{"compound": "In3GaSb4 (indium gallium antimonide)", "space_group": "No. 121", "method": "r²SCAN+rVV10", "elongation of the equilibrium shape": 1, "flatness of the equilibrium shape": 1.01, "share of the equilibrium shape on its main form of face [%]": 56, "mean surface energy of the equilibrium shape [J/m²]": 0.59, "formation energy of a 5 nm particle [eV per atom]": -0.040, "sphericity of the equilibrium shape": 0.93}
{"compound": "Hf4CN3", "space_group": "R-3m", "method": "r²SCAN", "elongation of the equilibrium shape": 1, "flatness of the equilibrium shape": 1.014, "mean surface energy of the equilibrium shape [J/m²]": 1.78, "formation energy of a 5 nm particle [eV per atom]": -1.531, "sphericity of the equilibrium shape": 0.83}
{"compound": "H-type La2Si2O7", "method": "r²SCAN", "elongation of the equilibrium shape": 1.1, "flatness of the equilibrium shape": 1.018, "share of the equilibrium shape on its main form of face [%]": 32, "mean surface energy of the equilibrium shape [J/m²]": 0.81, "formation energy of a 5 nm particle [eV per atom]": -3.394, "sphericity of the equilibrium shape": 0.83}
{"compound": "Sc5Hf5Si6 (scandium hafnium silicide)", "space_group": "No. 38", "method": "r²SCAN", "elongation of the equilibrium shape": 1.03, "flatness of the equilibrium shape": 1.078, "mean surface energy of the equilibrium shape [J/m²]": 1.78, "formation energy of a 5 nm particle [eV per atom]": -0.497, "sphericity of the equilibrium shape": 0.95}
{"compound": "intermetallic Hf5GaSn3", "space_group": "No. 193", "method": "r²SCAN", "elongation of the equilibrium shape": 1.06, "flatness of the equilibrium shape": 1, "share of the equilibrium shape on its main form of face [%]": 48, "mean surface energy of the equilibrium shape [J/m²]": 1.58, "formation energy of a 5 nm particle [eV per atom]": -0.270, "sphericity of the equilibrium shape": 0.94}
{"compound": "Ga2BiAs", "space_group": "P-4m2", "method": "r²SCAN+rVV10", "elongation of the equilibrium shape": 1, "flatness of the equilibrium shape": 1.03, "share of the equilibrium shape on its main form of face [%]": 53, "mean surface energy of the equilibrium shape [J/m²]": 0.59, "formation energy of a 5 nm particle [eV per atom]": -0.026, "sphericity of the equilibrium shape": 0.94}
{"compound": "DyPd4P2 (dysprosium palladium phosphide)", "space_group": "No. 136", "method": "r²SCAN", "elongation of the equilibrium shape": 1, "flatness of the equilibrium shape": 1.09, "mean surface energy of the equilibrium shape [J/m²]": 1.22, "formation energy of a 5 nm particle [eV per atom]": -0.724, "sphericity of the equilibrium shape": 0.95, "share of the equilibrium shape on {001} [%]": 1.6}